First-principles data

Al3InN2PAs (space group Pmm2) | r²SCAN | mean separation ⟨d⟩ between aluminum and its 2 closest neighbors: 1.965 Å